With CHGNet 0.3.0 (machine-learned potential), we obtain for AsSSc2 (R-3m) a unit-cell volume (hexagonal axes) of 235.8 Å³, a number of formula units Z of 3 and a volume per atom of 19.65 Å³.